Cs2Na10Pt13Cu10 [C2/m]; r²SCAN; magnetic moment per atom: 0.00 μ_B/atom
Sr2LaCu2GaO7 [Ima2], at 600 kelvin; r²SCAN; cubic force at classical thermal amplitudes (% of harmonic): 27; four-phonon scattering as a percentage of all scattering of heat-carrying phonons: 14; percent of lattice heat conduction due to interband phonon tunneling: 36
NaBi2TaO6 [R3], Mo replacing Ta, 1/4 substitution; GGA-PBEsol; net spin magnetisation per cell: 1 μ_B
FrIrO3 [P63/mmc]; r²SCAN; unscreened Drude plasma energy: 2.64 eV; lowest principal unscreened plasma frequency: 0.41 eV; lowest plasmon energy ħω_pl: 1.99 eV; interband threshold energy Eib: 4.05 eV; above-plasmon transparency window width: 2.06 eV; opaque-surface solar absorptance α_sol: 70 %
FeNiRhCu [F-43m]; HSE; computed band gap: 0.00 eV
Lu15ScO24 [C2]; r²SCAN; average electron effective mass: 0.47 m_e
chalcopyrite NaPN2 [I-42d]; r²SCAN (remark: signs depend on the cell's orientation); ionic Pockels tensor component r41^ion: -0.06 pm/V; ionic Pockels tensor component r63^ion: 0.63 pm/V
Li2CeYSe4 [P2/m]; r²SCAN; mean atomic volume: 24.3 Å³/atom
PbSn2S3 [P-3m1], uniaxially strained by -1.5% along [1-100]; GGA-PBEsol; mean atomic volume: 24.1 Å³/atom
ZnTa2O6 [P42/mnm]; r²SCAN; single-axis rms displacement u_rms (Zn, 0 K): 0.044 Å; single-axis rms displacement u_rms (Ta, 0 K): 0.030 Å; single-axis rms displacement u_rms (O, 0 K): 0.054 Å
Nb2Mo5 [I4/mmm], uniaxially strained by -1.6% along [110]; HSE; computed band gap: 0.00 eV
Sr3Rh3Cu8 [Immm]; r²SCAN; partial DOS of Sr 4d states at EF per eV and Sr atom: 0.31; partial DOS of Rh 4d states at EF per eV and Rh atom: 1.05; partial DOS of Cu 3d states at EF per eV and Cu atom: 0.13
MgIr5Ga4 [P4/mmm]; r²SCAN; partial DOS of Ir 5d states at EF per eV and Ir atom: 0.19; partial DOS of Ga 4s states at EF per eV and Ga atom: 0.043; partial DOS of Ga 4p states at EF per eV and Ga atom: 0.056
YCo2BGe [I4mm]; r2SCAN-L; density of electronic states g(E) within roughly 0.2 eV on either side of the Fermi level: 0.483 states/eV per atom
amorphous indium tin zinc oxide (Sn/(In+Sn+Zn) = 0.21, Zn/(In+Sn+Zn) = 0.1); r2SCAN+rVV10 (remark: a learned potential made the glass); glass-limit thermal conductivity at 300 K from Cahill's formula: 0.88 W/mK; high-T Cahill-Watson-Pohl minimum thermal conductivity: 0.97 W/mK; longitudinal sound velocity: 4.89 km s⁻¹; shear-wave velocity VS: 2.40 km s⁻¹
HfTa6Mo2 [C2/m]; r²SCAN; electric field gradient Vzz at Hf: 10.8 ×10²¹ V/m²; asymmetry parameter η of the Hf EFG tensor: 0.58; magnitude of e²qQ/h at the Hf site: 878 MHz; Hf NQR frequency ν_NQR (highest line): 182 MHz; electric field gradient Vzz at Mo: -3.40 ×10²¹ V/m²; asymmetry parameter η of the Mo EFG tensor: 0.52